Simulation summary

## MgS2O7 (space group P-1), (101) facet, terminated by 2 O over SO2, from the bulk band edges
r2SCAN results
conduction band minimum below the vacuum level: 2.67 eV

## Nb5Ag3 (space group Cmm2)
HSE06 results
calculated bandgap: 0.00 eV